DFT results

Within r2SCAN, Y2Co9Ni6Cu2 (space group C2/m) is found to have a largest atomic moment of 1.92 μB, a magnetisation of 0.88 T, a size of the spin polarisation at Fermi level of 59 % and a lead of parallel spins over the best other order of 344 meV per magnetic atom.
ZrV2O6I2 (space group P-3m1) was studied in r2SCAN, where its electronic permittivity equals 3.25, its lowest optical vibration equals -29 cm⁻¹, its highest vibration at Γ, with the longitudinal shift equals 1021 cm⁻¹, its largest principal refractive index equals 1.94 and its largest principal Born charge of Zr equals 8.25 e.
A sheet of MoReSe4 (space group C2/m) (2 layers) was studied in PBE+D3(BJ), where its cleavage energy equals 0.6 J/m².
In2GaN3 (space group P-3m1) was studied in PBEsol (remark: doubtful), where its mean electron effective mass equals 0.22 electron masses.
Within HSE06, NaS2O3 (space group C2) is found to have a calculated least direct gap of 4.50 eV.
BaCoO2 (space group P3121) (double counting: following, kelvin: 600) was studied in PBEsol+DMFT at 600 K, where its magnetic ions' share of the states at the poorer edge of the gap by DMFT, taken as 0 if there is no gap or a wide band sets it equals 58 % and its mean lasting moment of the Co atoms by DMFT equals 2.8 μB.
NaPBr6 (space group R3) was studied in r2SCAN, where its density equals 3.66 g/cm³, its energy above competing phases equals 144 meV/atom and its cohesive energy equals 2.14 eV/atom.
Within r2SCAN, cubic perovskite RbCaCl3 is found to have a bulk modulus of 27 GPa.
Within HSE06, K2CuAs (space group Cmcm) is found to have a calculated least direct gap of 1.92 eV, a density of 3.16 g/cm³ and an energy above competing phases of -25 meV/atom.
Within r2SCAN, NaV2F6 (space group P4/nbm) is found to have a formation energy of -3.2 eV per atom.
CdTe (+0.5% biaxial strain parallel to (001)) was studied in GLLB-SC, where its mean electron effective mass equals 0.08 electron masses. As measured, unstrained CdTe (F-43m) has an electron mass of 0.11 m_e (density-of-states).
Within LDA, NaVSeS (space group P-6m2) is found to have a density of 4.604 g/cm³, a mean distance to the nearest neighbour of 2.496 Å, a lattice constant a of 3.297 Å, a lattice constant c of 14.17 Å and a mean distance from the V site to its 6 nearest neighbours of 2.409 Å.
Ni2ZrSb (space group P63/mmc) was studied in r2SCAN, where its density equals 8.68 g/cm³, its energy above competing phases equals 29 meV/atom, its cohesive energy equals 4.97 eV/atom and its states at Fermi level equals 0.71 per eV per atom.
Within PBE+D3(BJ), TaMoS4 (space group Pm) is found to have a lattice constant a of 5.613 Å, a lattice constant b of 3.233 Å, a lattice constant c of 6.170 Å, a density of 6.311 g/cm³, a mean distance to the nearest neighbour of 2.420 Å and a β of the conventional cell of 107.8 °.
Within r2SCAN, Lu4Ta2O11 (space group Cm) is found to have a density of 10.05 g/cm³, an energy above competing phases of 31 meV/atom and a cohesive energy of 7.39 eV/atom.
Within a learned potential, on a structure that the potential relaxed and DFT didn't, RhCuCd2In (space group P3m1) is found to have a volume by a learned potential, on a structure that it relaxed and DFT didn't of 18.39 Å³ per atom, a formation energy by a learned potential, on a structure that it relaxed and DFT didn't of -0.137 eV per atom and an energy above rivals by a learned potential, on a structure that it relaxed and DFT didn't of 102 meV per atom.